Calculated properties

We ran r2SCAN on the (001) surface plane of EuIrAl₄Si₂ in P4/mmm, tetragonal (terminated by half a layer of Eu over Si) and found that its surface formation energy is 1.08 J m⁻².
We ran rVV10 on face-centered cubic gold and found that its elastic constant C33 is 145 GPa, its elastic constant C44 is 24.3 GPa and its elastic constant C66 is 24.3 GPa. Measurements on it find a C44 of 42 GPa (cubic, single crystal, 296.5 K).
We ran HSE06 on NaAgAu₂Se₂ in C2/m, monoclinic and found that its theoretical band gap is 1.89 eV.
We ran r2SCAN+rVV10 with HSE06 band edges on interstitial H in HgGa4As4Se in R3m (remark: further charges may be stable) and found that its transition level ε(-/+) measured from the VBM is 0.89 eV and its transition level ε(-/+) measured down from the CBM is 0.10 eV.
When Nb₈In in Fmmm, orthorhombic is calculated with SevenNet-l3i5 (machine-learned potential), the Hill shear modulus is 16.32 GPa, the isotropic Young's modulus in the Voigt–Reuss–Hill (VRH) scheme is 47.36 GPa, the Poisson's ratio (Voigt–Reuss–Hill average) is 0.451, the longitudinal sound speed in the polycrystalline material is 4.660 km/s, the speed of sound (shear waves, polycrystal) is 1.390 km/s and the θD^el is 177.6 K.
When GdFeO3-type monostrontium ruthenate is calculated with r2SCAN, the αa (300 K) is 5.0 ppm/K, the b-axis CTE at 300 K is 9.5 ppm/K and the lattice thermal expansion coefficient (1/c)(dc/dT) at 300 K is 10.5 ppm/K. Experimentally, SrRuO3 (Pnma) has a linear thermal expansion coefficient of 10.3 10⁻⁶/K (mean coefficient, undoped, dilatometry and HT-XRD).
We ran PET-OMat-S+D3(BJ) (machine-learned potential) on MgZn₃Se₂Te₂ in P3m1, trigonal (under 4 GPa) (remark: without LO-TO splitting) and found that its maximum zone-center phonon frequency (no LO-TO splitting) is 352 1/cm.
When FeSeS in P2₁/c, monoclinic is calculated with r2SCAN, the cv at 298 K is 0.387 J/g·K.